Cd₂Pt in Fm3̄m by r2SCAN+SOC => volume of the unit cell 259.0 Å³, number of formula units Z 4, volume per atom 21.58 Å³